First-principles data

Crystal, Symmetry, Functional, Remark, Bulk over shear modulus, Longitudinal sound speed [km/s], Transverse sound speed [km/s], Mean sound speed [km/s], Debye temperature [K], Minimum lattice thermal conductivity [W/(m K)]
monoclinic C₃Cr₄Ga₃Y₂, "C2/c, #15", r²SCAN, "metallic, and in good metals electrons carry most of the heat", 1.32, 6.31, 3.87, 4.27, 533, 1.4